DFT results

[SCAN+rVV10] Cr3N2 [R-3m]: unit cell volume (hexagonal axes) = 130.1 Å³, number of atoms in the cell = 15
[r2SCAN+U] FeCu3Li4O8 [R-3m]: unit cell volume (hexagonal axes) = 418.1 Å³, number of atoms in the cell = 48
[vdW-DF3-opt2] NbInCN [P-6m2]: unit cell volume (8 atoms) = 97.46 Å³
[PET-OMat-S (machine-learned potential)] NiPdGeSi [Pmc2_1]: unit cell volume = 114.9 Å³, number of atoms in the cell = 8
[DFT-LDA] SbSeI [Pnma]: unit cell volume = 354.1 Å³, number of formula units Z = 4
[hybrid DFT (HSE06)] AgGeSiP3 [P1]: unit cell volume = 120.7 Å³, number of atoms in the cell = 6
[DFT (PBE)] NbTi3C4 [R-3m]: unit cell volume (hexagonal axes, 24 atoms) = 251.2 Å³
[DFT (PBEsol)] Ni2YSi2 [I4/mmm]: unit cell volume (Z = 2) = 145.6 Å³
[DFT (PBE)] SnTiSr2O6 [P4/m]: unit cell volume (Z = 1) = 130.1 Å³
[r2SCAN+rVV10] C4H5N3O2 [P1]: unit cell volume = 127.5 Å³, number of atoms in the cell = 14
[GFN1-xTB (tight binding)] SnSi [P2_1] (remark: doubtful: it relaxed to a cell whose proportions differ from the given one's by over 8%): unit cell volume (12 atoms) = 236.7 Å³
[DFT (PBEsol)] TaNb11 [Cmmm]: unit cell volume (Z = 2) = 420.6 Å³
[DFT (PBEsol)] AuCuNiSr [Pm]: unit cell volume (8 atoms) = 163.2 Å³
[MACE-MPA-0 (machine-learned potential)] Al2GaInO6 [R3]: unit cell volume (hexagonal axes) = 301.5 Å³, number of formula units Z = 3
[PET-OMat-S (machine-learned potential)] HfTa2Ir3Zn6 [Cmm2]: unit cell volume = 376.6 Å³, number of formula units Z = 2
[HISS+SOC] PbSiC [Cm]: unit cell volume (12 atoms) = 268.8 Å³
[r2SCAN+U] Fe3Li5O8 [C2/m]: unit cell volume = 276.5 Å³, number of atoms in the cell = 32
[MS0] Zr3O [R-3c]: unit cell volume (hexagonal axes) = 430.8 Å³, number of formula units Z = 6, volume per atom = 17.95 Å³
[DFT (PBEsol)] PtCu2Ag [I-4m2]: unit cell volume (8 atoms) = 109.4 Å³
[DFT (PBE)] RhCo [C2/m]: unit cell volume (8 atoms) = 101.4 Å³
[MS-PBEl] Al5Ag3 [P2/m]: unit cell volume = 132.5 Å³, number of formula units Z = 1
[PET-OMat-S (machine-learned potential)] CuRu8 [I4/mmm]: unit cell volume = 246.1 Å³, number of atoms in the cell = 18
[DFT (PBE)] Zr2HfSr3O9 [Cmmm]: unit cell volume = 434.5 Å³, number of atoms in the cell = 30
[DFT (r2SCAN)] Sr3WN4 [P-421c]: unit cell volume = 277.4 Å³, number of formula units Z = 2